Computed values

| formula | symmetry | theory | reflectance dip wavelength [nm] | R at the reflectance dip [%] |
|---|---|---|---|---|
| In3Ag2Y3 | No. 189 | DFT (r2SCAN) | 450 | 43 |
| ZnMgBa2Sb4 | No. 119 | r²SCAN+rVV10 | 650 | 23 |
| In2ZnCu5 | No. 123 | DFT (r2SCAN) | 660 | 44 |
| AgYAs2 | No. 139 | DFT (r2SCAN) | 480 | 41 |
| Sn4Zn3RhSr2 | No. 115 | DFT (r2SCAN) | 630 | 51 |
| Sn3AuSr2 | No. 8 | DFT (r2SCAN) | 600 | 51 |
| IrCeRa2O6 | No. 225 | DFT (r2SCAN) | 450 | 12 |
| In6Mg6Ba | No. 71 | DFT (r2SCAN) | 720 | 71 |